Computed values

We ran DFT (r2SCAN) on BaAu₂Zn₂ [I4/mmm, tetragonal] and found that its partial DOS of Ba 5d states at E_F per eV and Ba atom is 0.67, its partial DOS of Au 5d states at E_F per eV and Au atom is 0.054 and its partial DOS of Zn 3d states at E_F per eV and Zn atom is 0.004.
We ran DFT (r2SCAN) on Ca₂MgIr₄Ga₃ [P4̄m2, tetragonal] and found that its plasma energy ħω_p is 3.35 eV, its Fermi velocity v_F (rms) is 5.12 ×10⁵ m/s, its ρ_0 × λ is 24.5 ×10⁻¹⁶ Ω m², its lowest plasma frequency ω_p is 2.50 eV, its ħω_p (max) is 3.70 eV and its ρ_0λ along the best axis is 20.1 ×10⁻¹⁶ Ω m².
We ran r2SCAN+DMFT at 600 K, paramagnetic on Ba3Sc2Cr2P2O5 [I4/mmm] (double counting: following, bands: r2scan, kelvin: 600) and found that its PM-state E_gap (DMFT) is 0.0 eV, its long-lived local magnetic moment (DMFT) is 3.16 μ_B and its DMFT instantaneous local magnetic moment is 3.51 μ_B.
We ran r2SCAN + spin-orbit coupling on holes in C10H12O14Y2 [P-1] (remark: The holes are so heavy that they may hop rather than move in bands, which the calculation assumes) and found that its thermopower at 900 K for a doping level of 1e+18 cm⁻³ is 755 μV K⁻¹, its thermopower at 900 K for a doping level of 1e+19 cm⁻³ is 557 μV K⁻¹, its thermopower at 900 K for a doping level of 1e+20 cm⁻³ is 358 μV K⁻¹ and its thermopower at 900 K for a doping level of 1e+21 cm⁻³ is 157 μV K⁻¹.
We ran r2SCAN+U+rVV10 on Co3MnO8 [R-3m] (at 300 K) and found that its κ_lat (a axis) is 180 W m⁻¹ K⁻¹, its lattice thermal conductivity along the b axis is 180 W m⁻¹ K⁻¹ and its lattice thermal conductivity along [001] is 4.3 W m⁻¹ K⁻¹.
When Ba₂AgIrS₄ [Amm2, orthorhombic] (2/2 SL) is calculated with hybrid DFT (HSE06), the calculated E_g is 0.00 eV.
We ran DFT (r2SCAN) on Sc₃Mg₃PdGe₂ [P6̄2m, hexagonal] and found that its ε′(633 nm) is 3.3 and its imaginary part of the dielectric constant at a wavelength of 633 nm is 19.
We ran DFT (r2SCAN) on CsLiCd3O4 [Cm] and found that its m_e* is 0.29 m0.